Calculated properties

VMn2Zn (P4/mmm)
functional: r²SCAN
energy above hull (E_hull): 90 meV per atom
cohesive energy: 3.31 eV per atom
DOS at the Fermi level: 0.60 per eV per atom
bare Sommerfeld coefficient: 5.64 mJ/(mol K²)
density: 6.84 g/cm^3

IrVO5 (C2/c, monoclinic)
functional: r²SCAN
C_V at 50 K: 18.2 J/(mol K)
C_V at 100 K: 49.7 J/(mol K)
C_V at 200 K: 98.0 J/(mol K)
C_V at 298 K: 125.3 J/(mol K)
C_V at 600 K: 157.5 J/(mol K)
C_V at 1000 K: 168.0 J/(mol K)